Simulation summary

Q: What does r2SCAN+rVV10 give for ScNi₂Pt₂Au [Imm2]?
A: The electronic density of states near the Fermi level (within about 0.2 eV) is 0.704 states/eV per atom.

Q: What does TASK give for Zr₂Ti₅C₃N₄ [R3m]?
A: The electronic density of states near the Fermi level (within about 0.4 eV) is 0.291 states/eV per atom.

Task: estimate the r2SCAN+rVV10 result for Rb₆HCl₂F₃ [C2/m].
Answer: Rb–F nearest-neighbor distance 2.80 Å, Rb–H nearest-neighbor distance 3.05 Å and Rb–Cl nearest-neighbor distance 3.15 Å

Task: estimate the DFT-r2SCAN result for Hf₂₀Ag₃AuSn₁₂ [P-31m].
Answer: formation energy -0.39 eV atom⁻¹